Task: estimate the r2SCAN+rVV10 result for Ba4OBr6 [P6_3mc].
Answer: K/G 2.50, longitudinal sound velocity 3.16 km s⁻¹, transverse acoustic velocity 1.61 km s⁻¹, average acoustic velocity 1.81 km s⁻¹, Debye temperature 168 K and κ_min 0.35 W/mK

Q: What does r²SCAN give for the clinopyroxene CaZnGe2O6(11-1) surface (Ge termination above O)?
A: The energy of occupied surface states above the valence band maximum is 0.16 eV and the isotropic surface stress f (tensile positive) is -0.7 N/m.

Task: estimate the r2SCAN+rVV10 result for Fm-3m TiN(100) on Fm-3m NdSb(100).
Answer: interfacial work of separation 0.92 J/m^2, shortest interatomic distance across the interface 2.93 Å and contact potential difference (CPD) -1.12 eV

Task: estimate the r2SCAN+SOC result for ZnO (zinc(II) oxide) [P6_3mc] (remark: The undoped crystal's own electrons and holes change the coefficient by 10 μV/K or more up to 10¹⁸ per cm³ at 900 K, and the second set's often at heavier doping and lower temperature too. Those values hang on the gap, and on giving electrons and holes the same relaxation time. r2SCAN usually makes a gap too narrow).
Answer: S (undoped, 600 K) -814 μV/K and S (undoped, 900 K) -539 μV/K

Q: What does r²SCAN give for GdAgS2 [P4_12_12]?
A: The E above hull is 0.0 meV per atom, the E_coh per atom is 4.73 eV per atom and the crystallographic density Dx is 5.86 g/cm3.

Q: What does r²SCAN give for BaRhP [P2_13]?
A: The elastic stiffness constant C11 is 119 GPa, the elastic stiffness constant C12 is 73.0 GPa and the elastic stiffness constant C44 is 37.5 GPa.

Q: What does r²SCAN give for ScPd6Bi [P4/mmm]?
A: The CIELAB lightness L* is 81, the a* value is -1, the CIELAB yellow-blue coordinate b* is -2 and the chroma C* is 2.

Task: estimate the r²SCAN result for CdRuO4 [P2/c].
Answer: E above hull 77 meV per atom, E_coh per atom 4.16 eV per atom and crystallographic density Dx 6.24 g/cm3

Task: estimate the r2SCAN with HSE06 band edges result for a nitrogen dopant on an oxygen site in monoclinic GaAlO3 [C2/m] (site 4i at 0.5 0 0.24).
Answer: PL band width W(300 K) for hole capture by the -1 state 0.68 eV

Q: What does r²SCAN give for TiIrPdAl [I-4m2]?
A: The absorptive part of the interband relative permittivity at 3 eV is 22 and the absorptive part of the interband relative permittivity at 5 eV is 10.

Q: What does r²SCAN give for ordered Mg2Ge0.5Si0.5 [R-3m]?
A: The average QTAIM atomic volume of Mg is 7.2 Å³, the average QTAIM atomic volume of Ge is 49.6 Å³ and the average QTAIM atomic volume of Si is 49.7 Å³.

Q: What does r2SCAN+SOC give for Fe6O7F5 [C2]?
A: The spin magnetization is 0.06 T.

Q: What does HSE06 give for BaCa2ZnS4 [Cmcm]?
A: The theoretical min. direct gap is 3.36 eV and the bandgap calculated with spin–orbit coupling (SOC) is 3.02 eV.

Q: What does r2SCAN+rVV10 give for TaO2I [Cmcm]?
A: The dNN(Ta–O) is 1.93 Å and the dNN(Ta–I) is 2.95 Å.

Q: What does r²SCAN give for MgMo2O7 (magnesium dimolybdate) [P2_1/c]?
A: The theoretical min. direct gap is 4.05 eV.

Task: estimate the HSE06 result for RhCo2NiAl4 [R-3m].
Answer: density of states within about 0.2 eV of the Fermi energy 0.189 states/eV per atom, spin polarization near EF 3.98 % and highest spin moment of any atom 1.363 μ_B

Q: What does r²SCAN give for LuUO4 [P4/mmm]?
A: The volume is 12 Å^3/atom.

Q: What does r2SCAN with HSE06 band edges give for a silicon dopant on a nitrogen site in Hf2N2S [P-3m1] (remark: further charges may be stable)?
A: The (-/0) charge transition level above the VBM is 1.59 eV and the (-/0) charge transition level below the CBM is 0.17 eV.

Q: What does r²SCAN give for Ta2NiAs [P21/m]?
A: The elastic stiffness constant C44 is 148 GPa, the elastic stiffness constant C55 is 91.9 GPa, the elastic stiffness constant C66 is 110 GPa, the elastic stiffness constant C15 is -12.7 GPa, the elastic stiffness constant C25 is -1.5 GPa and the elastic stiffness constant C35 is 30.0 GPa.

Q: What does HSE06+D3(BJ) give for Sb3AsS2Se4 [Cm]?
A: The theoretical electronic band gap is 0.4 eV.

Task: estimate the r²SCAN result for La2Al3Ge [Pmm2].
Answer: Ge 4s orbital occupancy per atom 1.2, occupied Ge 4s band center relative to the Fermi level -9.11 eV, Ge 4p orbital occupancy per atom 3.0 and occupied Ge 4p band center relative to the Fermi level -2.81 eV

Q: What does r2SCAN+U give for Ba3CoScO6 [R-3c] (at 300 K)?
A: The κL ∥ a (within one 100 nm grain) is 3.0 W/mK, the lattice thermal conductivity along the b axis within a single 100 nm grain is 3.0 W/mK and the phonon thermal conductivity in the c direction inside one 100 nm grain is 9.6 W/mK.

Q: What does r²SCAN give for Y2Ni3P4 [P-4m2]?
A: The Y 4d PDOS at EF (states/eV/Y atom) is 0.28, the Ni 3d PDOS at EF (states/eV/Ni atom) is 0.40 and the P 3p PDOS at EF (states/eV/P atom) is 0.20.

Q: What does r²SCAN give for Gd2GeB2O8 [Pbcn]?
A: The E above hull is 0.0 meV per atom, the E_coh per atom is 6.59 eV per atom and the crystallographic density Dx is 6.39 g/cm3.